Simulation summary

Cr3FeW2 (Amm2) was studied in PBEsol+SOC (remark: another spin order may be lower), where its total magnetic moment equals 2.2 μB per formula unit.
Br6CoSn (R-3) was studied in MN15 (remark: another spin order may be lower), where its net magnetic moment per formula unit equals 3.00 μB.
Within PBEsol+SOC, Al3BaCu6Eu2 (C2/m) (remark: another spin order may be lower) is found to have a net moment per formula unit of 13.95 μB.
Within r²SCAN, Rh3HgPbS2 (R-3m) is found to have a total magnetic moment of 0.00 μB per formula unit.
Within PBEsol, B3C2Gd2 (Cmmm) (remark: other calculations of this phase find no net moment) is found to have a total magnetic moment per formula unit of 14.14 μB.
C2N4Si5 (Cmc2_1) was studied in HSE06, where its net magnetic moment per formula unit equals 0.00 μB.
Within PBEsol, LaFeSnN (P4/nmm) (remark: another spin order may be lower) is found to have a magnetic moment of 2.12 μB/formula unit.
In2LiMg (P4/mmm) was studied in r²SCAN, where its total magnetic moment equals 0.00 μB per formula unit.
Co3SiTa2 (P6_3/mmc) was studied in r²SCAN (remark: the magnetic order is undecided), where its total spin moment equals 0.39 μB per formula unit.
Within PBEsol, CoMnPd2 (Pmmm) (remark: another spin order may be lower) is found to have a net moment of 6.40 μB/formula unit.
Ni2Zn3 (I4/mmm) was studied in r²SCAN, where its net moment per formula unit equals 0.00 μB.
Within r2SCAN+rVV10, Bi6FeGe4Te18Tl (P-3m1) is found to have a net moment per formula unit of 0.00 μB.
Within WC, Ca2Mn3O8 (C2/m) is found to have a total magnetic moment per formula unit of 9.00 μB.
Within r2SCAN+rVV10, Au2Cl4Mg (C2/m) is found to have a net magnetic moment of 0.00 μB per formula unit.
CrFO (Pmmn) was studied in r2SCAN+U+rVV10, where its net magnetic moment per formula unit equals 0.00 μB.
Within SCAN+rVV10, Rb3OsO4 (I4/mmm) (remark: another spin order may be lower) is found to have a total magnetic moment of 1.00 μB per formula unit.